According to r2SCAN+rVV10 with HSE06 band edges, an Al_{Ge} center in Ag2CdGeTe2Se2 (C2) (at the allowed chemical potentials that minimize its formation energy) has an E_form at the VBM (q = 0) of 1.00 eV and an E_form at the VBM (q = -1) of 1.06 eV.